DFT results

YSc4Ir5 (P4/mmm) by r²SCAN → mean atomic volume 17.3 Å^3/atom
Pb₃CdSSe₃ (Cm, no. 8) by LDA → mean atomic volume 25.1 Å^3/atom